{"formula": "h-boron nitride", "case": "C-C pair (CB–CN)", "xc": "hybrid DFT (HSE06)", "binding energy (positive if they attract) (Fermi level at the valence band's top) [eV]": 0.94, "binding energy (positive if they attract) (Fermi level at mid-gap) [eV]": 2.87, "binding energy (positive if they attract) (Fermi level at the conduction band's bottom) [eV]": 1.00, "binding energy (positive if they attract) (between neutral defects) [eV]": 4.06}
{"formula": "BaAu2GeSeS3", "sg": "P1, no. 1", "xc": "r²SCAN+rVV10", "nearest neighbours (Ge–S) [Å]": 2.24, "nearest neighbours (Au–S) [Å]": 2.32, "nearest neighbours (Ge–Se) [Å]": 2.37, "nearest neighbours (Ba–S) [Å]": 3.25}
{"formula": "ScZr3Sb2", "sg": "I4mm, no. 107", "case": "for T = 600 K", "xc": "DFT (r2SCAN)", "frequency below which heat is carried (50%) [cm-1]": 71, "frequency below which heat is carried (90%) [cm-1]": 160}
{"formula": "Fe3O2F4", "sg": "C2/m, no. 12", "xc": "r²SCAN+U", "effective density of valence states at 300 K [per cm³]": 1.4e+21, "distance to the next valence band of its spin [eV]": 0.28, "distance to the valence top of the other spin [eV]": 1.22}
{"formula": "CrGeTe4", "sg": "Imma, no. 74", "xc": "r²SCAN+rVV10", "sizes of spin moments (with spin-orbit coupling, Cr) [μB]": 2.89, "sizes of spin moments (with spin-orbit coupling, Te) [μB]": 0.13, "net spin moment (with spin-orbit coupling) [μB per formula unit]": 2.31}
{"formula": "GaN covered by P0.7Al0.3O1.89N0.21", "xc": "r²SCAN with hybrid band edges", "remark": "a learned potential made the glass", "hole barrier [eV]": 1.179}
{"formula": "Rb4BaI6", "sg": "R-3c, no. 167", "case": "(11-20) face", "xc": "r²SCAN+rVV10", "surface energy [J/m2]": 0.15}
{"formula": "CrB-type ZrPt", "xc": "DFT (r2SCAN)", "elastic constant (C44) [GPa]": 91.0, "elastic constant (C55) [GPa]": 93.9, "elastic constant (C66) [GPa]": 26.4}
{"formula": "BiFe(SeO3)3", "sg": "P2_12_12_1, no. 19", "case": "(001) face, Se termination above O", "xc": "r²SCAN+U", "outer atoms move out from slab middle (Se) [Å]": 0.10}
{"formula": "ordered Cd0.2Zn0.8Te", "sg": "P3m1, no. 156", "xc": "DFT (r2SCAN)", "lattice thermal conductivity in its best direction at 300 K by the Boltzmann equation in r2SCAN [W/(m K)]": 7.32}
{"formula": "Mn2VF8", "sg": "I-42m", "xc": "r²SCAN+U", "field gradient Vzz (Mn) [×10²¹ V/m²]": -1.11, "field gradient's asymmetry (Mn)": 0.93, "quadrupole coupling size (Mn) [MHz]": 8.87, "highest NQR line (Mn) [MHz]": 2.37, "field gradient Vzz (V) [×10²¹ V/m²]": 16.5, "field gradient's asymmetry (V)": 0.00}
{"formula": "Ca4Cd2SbAsBi2", "sg": "Cm", "case": "on the lattice of Ca4Zn2SbAsBi2", "xc": "r²SCAN+SOC", "remark": "doubtful: the gap is so narrow that the bands may be crossed or inverted", "computed smallest direct gap [eV]": 0.211}